{"compound": "YSb3Te6", "space_group": "P21/m", "method": "G0W0@HSE06", "minimum direct energy gap E_g from HSE06-based G₀W₀ [eV]": 0.93, "minimum direct gap minus fundamental gap (G0W0 on HSE06) [eV]": 0.05}